DFT results

r2SCAN+rVV10 predicts that SrLaIn2As3 (P3m1) has a unit cell volume of 201.0 Å³ and a number of formula units Z of 1.
HSE06 predicts that Al5Cu2Ag2Ni (Cm, monoclinic) has a unit cell volume of 301.9 Å³ and a number of formula units Z of 2.
PET-MAD-S 1.6 (machine-learned potential) gives Cu2S (Pn-3m, cubic) a unit cell volume of 119.3 Å³ and a number of formula units Z of 2.
r2SCAN predicts that SnSi3O8 (Pmmm) has a unit cell volume of 106.7 Å³ and a number of atoms in the cell of 12.
r2SCAN gives Yb3H8 (P-31m, trigonal) a unit cell volume of 308.6 Å³ and a number of atoms in the cell of 33.
PET-OMat-S (machine-learned potential) gives Y2IrAgC (P4/mmm) a unit cell volume (5 atoms) of 97.74 Å³.
HSE06 gives CoCeSi3 (Fmm2, orthorhombic) a unit cell volume (Z = 4) of 310.4 Å³ and a volume per atom of 15.52 Å³.
r2SCAN+rVV10 gives Rb3OI (Pm-3m, cubic) a unit cell volume (Z = 1) of 168.0 Å³.
LDA predicts that Ga8As7P (P3m1, trigonal) has a unit cell volume of 348.0 Å³ and a number of formula units Z of 1.
r2SCAN gives Pt5BaGe2 (Pnma, orthorhombic) a unit cell volume (32 atoms) of 601.3 Å³.
HISS+SOC predicts that Al2Ag2MgBa (P-3m1, trigonal) has a unit cell volume (6 atoms) of 146.3 Å³.
HSE06 gives ZnBi2O4 (C2/m) a unit cell volume of 213.5 Å³ and a number of formula units Z of 2.
HSE06 gives SnGe2Si2 (Imm2) a unit cell volume of 477.5 Å³, a number of formula units Z of 4 and a volume per atom of 23.88 Å³.
PBEsol predicts that cubic Sn2K2O3 has a unit cell volume (Z = 4) of 575.0 Å³.
r2SCAN predicts that Fe5N (Pbam) has a unit cell volume (Z = 8) of 530.9 Å³.
r2SCAN predicts that ordered Cd0.8Zn0.2Se (R3m, rhombohedral) has a unit cell volume (hexagonal axes, 30 atoms) of 827.6 Å³.
HSE06 predicts that Au3Ag4Co2In3 (P3m1) has a unit cell volume of 220.5 Å³ and a number of atoms in the cell of 12.
r2SCAN+U+rVV10 predicts that Al2MnI2Br6 (C2/m, monoclinic) has a unit cell volume (22 atoms) of 732.4 Å³ and a volume per atom of 33.29 Å³.
r2SCANh predicts that GaHgO2 (C2/m, monoclinic) has a unit cell volume (16 atoms) of 222.7 Å³ and a volume per atom of 13.92 Å³.
r2SCAN gives wurtz-stannite SnCdLi2S4 a unit cell volume of 364.8 Å³ and a number of formula units Z of 2.
PET-OMat-S (machine-learned potential) predicts that MnMg2B6 (C2/m, monoclinic) has a unit cell volume of 158.8 Å³, a number of formula units Z of 2 and a volume per atom of 8.823 Å³.
rigid-ion Morse (force field) gives AlScO3 perovskite a unit cell volume (20 atoms) of 189.9 Å³.
r2SCAN gives Ta2CN (P4/mmm, tetragonal) a unit cell volume (4 atoms) of 43.43 Å³.
PET-MAD-S 1.6 (machine-learned potential) predicts that CuAu-I AlGaAs2 has a unit cell volume of 91.53 Å³ and a number of formula units Z of 1.